Tl<sub>2</sub>CoLu (space group No. 51); DFT-r2SCAN (remark: the magnetic order is undecided); maximum local moment m<sub>max</sub> 1.93 μ_B; magnetization 0.21 T; magnitude of the spin polarisation P at the Fermi energy 14 %; ferromagnetic stabilization energy relative to the lowest competing magnetic order 0.0 meV per magnetic atom
La4CoAg2 (space group C2/m), at 6 GPa; DFT-PBEsol; D(E) averaged from about 0.2 eV below to about 0.2 eV above E<sub>F</sub> 0.931 states/eV per atom
Sn<sub>5</sub>Mg<sub>4</sub>Ca (space group No. 123); DFT-r2SCAN (remark: elastically unstable); D<sub>calc</sub> 4.91 g cm⁻³
Sn<sub>3</sub>PbO<sub>8</sub> (space group No. 154); DFT-r2SCAN; D<sub>calc</sub> 5.78 g cm⁻³; decomposition energy ΔE<sub>d</sub> (compound minus competing phases) 399 meV per atom; atomisation energy per atom 4.19 eV atom⁻¹
orthorhombic ZnGeN<sub>2</sub>; DFT-r2SCAN (remark: signs depend on the cell's orientation); electronic part of the linear electro-optic coefficient r<sub>51</sub> 0.36 pm/V; electronic part of the linear electro-optic coefficient r<sub>42</sub> 0.36 pm/V; electronic part of the linear electro-optic coefficient r<sub>33</sub> -0.58 pm/V; electronic part of the linear electro-optic coefficient r<sub>23</sub> 0.37 pm/V; electronic part of the linear electro-optic coefficient r<sub>13</sub> 0.37 pm/V
Pt<sub>3</sub>Ir (space group No. 166); DFT-r2SCAN; ε<sub>2</sub>^inter(0.5 eV) 234; ε<sub>2</sub>^inter(0.75 eV) 103; ε<sub>2</sub>^inter(1 eV) 58; ε<sub>2</sub>^inter(1.25 eV) 40; ε<sub>2</sub>^inter(1.5 eV) 30; ε<sub>2</sub>^inter(2 eV) 24
YPdSn3 (space group I4mm); DFT-r2SCAN; ε<sub>2</sub>^inter(0.5 eV) 58; ε<sub>2</sub>^inter(0.75 eV) 45; ε<sub>2</sub>^inter(1 eV) 40; ε<sub>2</sub>^inter(1.25 eV) 38; ε<sub>2</sub>^inter(1.5 eV) 36; ε<sub>2</sub>^inter(2 eV) 32
YCsGeI<sub>6</sub> (space group No. 149); r2SCAN with spin–orbit coupling; band gap E<sub>g</sub> including spin-orbit coupling (r2SCAN) 3.10 eV
MgGa2SiAs4 (space group I-42m); DFT-r2SCAN (remark: without LO-TO splitting); highest Γ-point phonon frequency 384 cm⁻¹
GaAlMg<sub>2</sub>Te<sub>2</sub>Se<sub>3</sub> (space group No. 12); BEEF-vdW; cell volume per atom 27.4 Å³ per atom
amorphous 76ZnO–19.8HfO<sub>2</sub>–4.2In<sub>2</sub>O<sub>3</sub> (mol%); r2SCAN+rVV10 (remark: a learned potential made the glass; this method failed its lab check; its conductivities tend to be low); thermal conductivity (Allen-Feldman, 100 K) 0.434 W/(m·K); thermal conductivity (Allen-Feldman, 150 K) 0.562 W/(m·K); thermal conductivity (Allen-Feldman, 200 K) 0.650 W/(m·K); thermal conductivity (Allen-Feldman, 250 K) 0.711 W/(m·K); thermal conductivity (Allen-Feldman, 400 K) 0.804 W/(m·K); thermal conductivity (Allen-Feldman, 500 K) 0.832 W/(m·K)
Ba3La6CoIr2 (space group P-31m); mBEEF; D(E) averaged from about 0.4 eV below to about 0.4 eV above E<sub>F</sub> 1.026 states/eV per atom